Crystal; Space group; Functional; Result
tetragonal Al1 Ga1 N3 Sc1; I4mm; GGA-PBE; conventional cell volume (Z = 2) 120.4 Å³
cubic Cu1 Ni1 Sc1 Sn1; F-43m; r2SCAN meta-GGA; cell volume (16 atoms) 247.8 Å³
cubic Ga1 Pt1 Si1; F-43m; r2SCAN meta-GGA; unit-cell volume (12 atoms) 199.7 Å³
Mn5Si; P4/mmm; r2SCAN meta-GGA; "cell volume 78.18 Å³; number of formula units Z 1; volume per atom 13.03 Å³"
tetragonal Ag2HgI4; -; r2SCAN meta-GGA; "volume of the unit cell 534.5 Å³; number of formula units Z 2; volume per atom 38.18 Å³"
cubic Fe; Im-3m; GGA-PBEsol; volume of the unit cell (2 atoms) 21.91 Å³
hexagonal Ag1 Gd1 O2; P6_3/mmc; GGA-PBEsol; "conventional cell volume 134.7 Å³; number of formula units Z 2"
monoclinic As1 Ga1 N4 Sc2; Pm; GGA-PBEsol; unit cell volume (Z = 1) 105.0 Å³
Ti8Mn3Ag; P4/mmm; r2SCAN meta-GGA; "unit cell volume (12 atoms) 181.7 Å³; volume per atom 15.15 Å³"
tetragonal Al1 F4 Rb1; P4/mbm; r2SCAN meta-GGA; "cell volume 164.0 Å³; number of atoms in the cell 12; volume per atom 13.67 Å³"
tetragonal Os2 Pr1 Si2; I4/mmm; r2SCAN meta-GGA; cell volume (Z = 2) 175.6 Å³
ScCo2Sn; Fm-3m; r2SCAN meta-GGA; "cell volume V 235.9 Å³; number of atoms in the cell 16"
orthorhombic Ba3 Bi2 S1 Sr1; Immm; GGA-PBEsol; "unit-cell volume 577.4 Å³; number of atoms in the cell 14"
orthorhombic Ge2 O6 Ti1; Pnnm; r2SCAN meta-GGA; conventional cell volume (18 atoms) 175.0 Å³
TiVCSn; P3m1; GGA-PBE; cell volume (4 atoms) 69.39 Å³
rocksalt SnS; Fm-3m; PET-OMat-S (machine-learned potential); "unit cell volume (8 atoms) 200.0 Å³; volume per atom 25.01 Å³"